Ir5NiSi6 (space group C2/m) by BEEF-vdW (remark: doubtful: it includes the strain energy of another functional's geometry) -> energy of formation -0.41 eV/atom